ZnInGaO4 (zinc indium gallium oxide) (space group R3m), Co_Zn by DD-RSH-CAM (remark: further charges may be stable) → ZPL for capture of a valence-band hole (initial charge state 0) 2.44 eV, Franck-Condon shift d_FC for capture of a hole by a center of charge 0 1.22 eV, mean phonon energy E_ph for capture of a hole by the 0 charge state 68 meV, lower bound to the Huang-Rhys S factor for hole capture at a centre in charge state 0 18.1, classical nonradiative hole-trapping barrier (defect charge 0 before capture) 0.30 eV, E_em (radiative h⁺ capture, initial charge 0) 1.21 eV
TlNbO3 (thallium niobium oxide) (space group R3m) by r2SCAN+D3(BJ) → lowest zone-center optical phonon frequency (negative if imaginary) 109.0 1/cm, average ε_∞ 6.171, long-wavelength refractive index n_∞ averaged over polarisation directions 2.484
Ga2Ge2O7 (space group P21/c) by r2SCAN → frequency of the highest polar LO mode 1079 1/cm
Sr8P5Br (space group I-4) by r2SCAN+rVV10 shifted to the HSE06 gap → theoretical energy difference ΔE (absorption onset minus band gap) 0.07 eV, direct absorption edge (α = 10 μm⁻¹) 2.67 eV, coefficient of direct absorption for 589 nm light 0.00 per μm, photovoltaic efficiency limit of a 0.5 μm film from direct optical transitions 15.7 %
Hf3RuAl3Ge2 (space group P-62m) by r2SCAN → plasma frequency ω_p 3.09 eV, r.m.s. Fermi speed 3.54 ×10⁵ m/s, ρ·λ 21.5 ×10⁻¹⁶ Ω m², minimum plasma energy ħω_p 3.03 eV, ω_p,max 3.12 eV, ρλ product along the best axis 17.2 ×10⁻¹⁶ Ω m²
Cu2SiSe3 (space group Imm2) by r2SCAN → stiffness coefficient c44 43.9 GPa, stiffness coefficient c55 41.0 GPa, stiffness coefficient c66 19.9 GPa
ZrPt2 intermetallic (space group I4/mmm) by PBEsol → single-crystal elastic constant C13 153.4 GPa, single-crystal elastic constant C33 340.8 GPa, single-crystal elastic constant C44 70.24 GPa, free-carrier plasma energy averaged over all directions 4.436 eV, free-carrier plasma energy in the ab plane 4.750 eV, Drude plasma frequency for light polarized along c 3.729 eV
Hf2Mn3Al intermetallic (space group R-3m) by r2SCAN → minimum Mn–Mn interatomic distance 2.58 angstrom, nearest-neighbour bond length d(Mn–Al) 2.59 angstrom, nearest-neighbour bond length d(Hf–Mn) 3.00 angstrom